DFT results

We ran r2SCAN on Ge2 In1 Pr2 (space group P4/mbm) and found that its ħΩ_p is 3.4 eV, its root-mean-square Fermi velocity is 0.53 ×10⁶ m/s, its logarithmic average phonon frequency ω_log is 11 meV, its λ-weighted rms phonon frequency √⟨ω²⟩ is 14 meV, its λ⟨(ħω)²⟩ is 93 meV² and its phonon energy ħω where cumulative λ(ω) reaches λ/2 is 11 meV.

We ran PBEsol with spin–orbit coupling on HfTaN (space group P4/nmm) and found that its ħΩ_p is 5.0 eV, its root-mean-square Fermi velocity is 0.53 ×10⁶ m/s, its logarithmic average phonon frequency ω_log is 19 meV, its λ-weighted rms phonon frequency √⟨ω²⟩ is 32 meV, its λ⟨(ħω)²⟩ is 510 meV² and its phonon energy ħω where cumulative λ(ω) reaches λ/2 is 16 meV.

We ran PBEsol with spin–orbit coupling on rock-salt HfC and found that its ħΩ_p is 3.3 eV, its root-mean-square Fermi velocity is 0.63 ×10⁶ m/s, its logarithmic average phonon frequency ω_log is 38 meV, its λ-weighted rms phonon frequency √⟨ω²⟩ is 53 meV, its λ⟨(ħω)²⟩ is 470 meV² and its phonon energy ħω where cumulative λ(ω) reaches λ/2 is 60 meV.

We ran r2SCAN on In1 Pt2 Y2 (space group P4/mbm) and found that its ħΩ_p is 4.4 eV, its root-mean-square Fermi velocity is 0.52 ×10⁶ m/s, its sum of the spin-up and spin-down DOS at the Fermi energy is 0.59 per eV per atom, its electron–phonon coupling constant λ is 0.56, its transport e-ph coupling strength (λ_tr) is 0.57 and its λ_tr-weighted median phonon energy is 9.0 meV.